Calculated properties

formula; symmetry; case; functional; remark; binding energy Eb for S_O^•••• + H_i^• → (S_O-H_i)^••••• (energy cost of separating the pair) [eV]
monoclinic HfO2; P21/c; S on O's site next to interstitial H; PBE0; "S_O–H_i(+5) may not be converged; a level of S_O–H_i may be missing"; -0.52